We ran r²SCAN on orthorhombic ordered Nb$_{3}$In$_{0.25}$Al$_{0.75}$ (Pmmm, #47) and found that its partial DOS of Nb 4d states at E$_{F}$ per eV and Nb atom is 1.44, its partial DOS of In 5s states at E$_{F}$ per eV and In atom is 0.037, its partial DOS of In 5p states at E$_{F}$ per eV and In atom is 0.48 and its partial DOS of Al 3p states at E$_{F}$ per eV and Al atom is 0.42.
We ran r²SCAN on tetragonal La$_{5}$Ni$_{2}$Al (I4/mcm, #140) and found that its partial DOS of La 5d states at E$_{F}$ per eV and La atom is 0.83, its partial DOS of La 4f states at E$_{F}$ per eV and La atom is 0.087, its partial DOS of Ni 3d states at E$_{F}$ per eV and Ni atom is 0.29 and its partial DOS of Al 3p states at E$_{F}$ per eV and Al atom is 0.53.